r²SCAN predicts that Sc2NiAl8 [P4/mmm, tetragonal] has a number of 3d electrons per scandium atom in filled states of 2.2, an occupied Sc 3d band center relative to the Fermi level of -2.22 eV, a number of 3d electrons per nickel atom in filled states of 8.9, an occupied Ni 3d band center relative to the Fermi level of -2.96 eV, a number of 3p electrons per aluminum atom in filled states of 2.2 and an occupied Al 3p band center relative to the Fermi level of -3.78 eV.

PBEsol predicts that Ba2Au6Tl5Pb [Pm, monoclinic] has a D(E) averaged from about 0.4 eV below to about 0.4 eV above EF of 0.371 states/eV per atom.

LDA predicts that Fe2Co5Ni [I4/mmm, tetragonal] (-1% [001] uniaxial strain) has a D(E) averaged from about 0.2 eV below to about 0.2 eV above EF of 1.337 states/eV per atom, a spin polarization around the Fermi energy of -15.89 %, a maximum site-projected spin moment of 2.321 Bohr magnetons, a magnetocrystalline anisotropy K per atom (K > 0 for an easy axis) of -0.023 meV/atom, a uniaxial magnetocrystalline anisotropy constant Ku (positive for easy axis) of -0.365 MJ/m³ and an orbital magnetic moment μL of the most magnetic species of 0.050 Bohr magnetons.

r²SCAN+rVV10 gives Pnma Nb2C (100) grown on P-3m1 AgScSe2 (10-12) (remark: this method failed a lab check: work of separation) an interfacial work of separation of 2.08 J/m2.

r²SCAN gives La2ZnO4 [Pnma, orthorhombic] a W_adh with Ag(111) (DFT, r²SCAN) of 0.40 J/m2, an interface energy γ_int with the (111) face of silver from r²SCAN of 1.21 J/m2 and a wetting ratio Wad/2γ with Ag(111) (r²SCAN) of 0.22.

MACE-MPA-0 (machine-learned potential) gives VNbCN [C2/m] a volume of 10.2 Å³ per atom.

HSE06 gives Ba2CeFeO6 [Fm-3m] a calculated energy gap for one spin direction of 3.54 eV.

r²SCAN+rVV10 with HSE06 band edges gives a Cmcm BaCu4S3 (010)/I4/mmm Sr2TiO4 (001) stack a VBO (BaCu4S3 − Sr2TiO4) of 2.02 eV and a CBO (BaCu4S3 − Sr2TiO4) of -0.65 eV.